DFT results

r2SCAN predicts that β-MgSO4 has an rms vibrational amplitude of Mg in the a direction at 298 K of 0.098 angstrom, a root-mean-square displacement of magnesium atoms along b at 298 K of 0.093 angstrom, a √⟨u_c²⟩ of Mg at 298 K of 0.102 angstrom, an rms vibrational amplitude of S in the a direction at 298 K of 0.065 angstrom, a root-mean-square displacement of sulfur atoms along b at 298 K of 0.075 angstrom and a √⟨u_c²⟩ of S at 298 K of 0.068 angstrom. r²SCAN+rVV10 gives Mo2S3Se (space group No. 6) a softest optical mode frequency at q = 0 (negative if unstable) of 133.1 cm^-1. r2SCAN predicts that MnAgAu2 (space group No. 225) has a spectral reflectance R(λ) at 450 nm of 55 %, a spectral reflectance R(λ) at 550 nm of 65 %, a spectral reflectance R(λ) at 633 nm of 72 % and a spectral reflectance R(λ) at 650 nm of 73 %. PBEsol predicts that KGeO6I (space group No. 149) has an elastic modulus C33 of 51.28 GPa, an elastic modulus C44 of 15.45 GPa, a νH of 0.279, a longitudinal acoustic velocity (polycrystalline average) of 4.883 km s⁻¹, a polycrystalline shear wave velocity of 2.703 km s⁻¹ and a Debye temperature derived from elastic moduli of 365.2 K. r2SCAN predicts that Tl2PBi (space group No. 122) has a formation energy per atom of 0.2 eV atom⁻¹. HSE06 predicts that LiIn2SbTe2 (space group No. 119) ((110) biaxial strain, ε∥ = +1.5%, ε⊥ = 0) has a calculated minimum vertical band gap of 1.019 eV, an energy relative to the unstrained structure of 2.999 meV per atom and a half-trace of the in-plane stress tensor (compression negative) of 0.919 GPa. r2SCAN gives Ru4InSb12 (space group No. 204) a Fermi-level DOS projected onto Ru 4d orbitals (per eV per Ru atom) of 1.59, a Fermi-level DOS projected onto In 5s orbitals (per eV per In atom) of 0.024, a Fermi-level DOS projected onto In 5p orbitals (per eV per In atom) of 0.064, a Fermi-level DOS projected onto Sb 5s orbitals (per eV per Sb atom) of 0.017 and a Fermi-level DOS projected onto Sb 5p orbitals (per eV per Sb atom) of 0.70. r²SCAN+SOC predicts that C4H7N7O4 (space group No. 2) has a r2SCAN Eg w/ SOC of 1.91 eV. r2SCAN gives Sr2LaPt4Ga3 (space group P-4m2) a n(Ga 4s) per atom summed over filled states of 1.3, a band center ε_4s − EF of occupied Ga states of -6.60 eV, a n(Ga 4p) per atom summed over filled states of 2.3 and a band center ε_4p − EF of occupied Ga states of -2.98 eV. r2SCAN predicts that HfTaSi (space group Pnma) has a formation energy per atom of -0.7 eV atom⁻¹. r2SCAN gives La2CrN3 (space group No. 15) a density of states at the Fermi level of 0.27 per eV per atom. r2SCAN predicts that YAcO2Se (space group No. 99) (T = 600 K) has a force from third-order IFCs as % of that from second-order IFCs at classical thermal displacements of 20, a percent of heat-carrying phonon scattering due to four-phonon processes of 9 and an off-diagonal contribution to lattice thermal conductivity in percent of 2.